Computed values

Task: estimate the r²SCAN result for Ir5Sc2GeB2 (P4/mbm, #127).
Answer: real part ε1 of the complex permittivity for 633 nm light 15 and dielectric loss factor ε″ at 633 nm wavelength 16